1. La3Li2Sn2 [#71], -1.2% biaxial strain in the (001) plane: PET-MAD-S 1.6 (machine-learned potential) volume 28.6 Å³ per atom
2. HfSnS4 [#115]: PBEsol volume 22.6 Å³ per atom